First-principles data

## VSbO5 [C2/c]
r2SCAN results
quadrupole coupling size (Sb): 172 MHz
highest NQR line (Sb): 50.9 MHz